Computed values

compound & symmetry & system & functional & result & observed \\
\hline
zinc-blende CdTe & - & -0.5% biaxial strain in the (001) plane & DFT (PBEsol) & ν_VRH 0.351; longitudinal wave speed c_L in a polycrystal 3.242 km/s; shear sound speed (polycrystalline) 1.552 km/s; Debye temperature derived from elastic moduli 160.1 K & unstrained CdTe (cubic, F-43m): Debye temperature 160 K; unstrained CdTe (zincblende, F-43m): Poisson's ratio 0.41, longitudinal speed of sound 3.35 km/s, transverse speed of sound 1.7 km/s (300 K) \\
CdCl2-type CdBr2 & R-3m & sheet, 1 layer & CHGNet 0.3.0+D3(BJ) (machine-learned potential) & energy of cleavage 0.20 J/m2 & - \\
Li3ScCl6 & C2/m & - & r2SCAN meta-GGA & shear modulus μ 14.2 GPa; Young modulus 35 GPa & - \\
PtFeNiAl & F-43m, no. 216 & - & DFT-LDA & calculated E_gap 0.00 eV & - \\